Calculations on KCu4As2 in R-3m with r²SCAN+rVV10 yield a plasma frequency spread Δωp (max − min) of 4.54 eV.
Calculations on LuTaCN in P4/nmm with derived from a sum over the Fermi surface (r²SCAN on LDA's structure, without spin-orbit coupling) yield a plasma frequency spread Δωp (max − min) of 3.71 eV.